Simulation summary

Ca3Y2Si3O12 (Ia-3d)
functional: r2SCAN
formation energy: -3.44 eV per atom